Calculated properties

AlGaAs2(110)/HfMo2 interface by r2SCAN meta-GGA -> specific interfacial energy 0.53 J m-2
GaSb(110)/VPd2 interface by r2SCAN meta-GGA -> specific interfacial energy -0.22 J m-2
Be on 6H-SiC(000-1) by r2SCAN meta-GGA -> specific interfacial energy 2.07 J m-2
Si(110)/PtSi interface, with segregated Y by r2SCAN meta-GGA -> specific interfacial energy 0.21 J m-2
ZnTe(001)/V3Pd interface by r2SCAN meta-GGA -> specific interfacial energy 1.07 J m-2
GaAs(100)/Cu2As interface by r2SCAN meta-GGA -> specific interfacial energy 0.40 J m-2
Nb3Ga on α-Ga2O3(11-20) by r2SCAN meta-GGA -> specific interfacial energy -0.37 J m-2
AlP(001)/Cd interface by r2SCAN meta-GGA -> specific interfacial energy 0.88 J m-2